Computed values

crystal & space group & theory & result \\
\hline
Se4 Sn1 Zr1 & P2/m, #10 & PBE+D3(BJ) & conventional cell volume (6 atoms) 151.1 Å³ \\
O6 Sr2 Ta1 Tl1 & P2_1/c, #14 & r2SCAN meta-GGA & conventional cell volume (20 atoms) 279.8 Å³ \\